crystal, space group, method, net magnetic moment [μB per atom]
La4RhAl, F-43m, r²SCAN, 0.11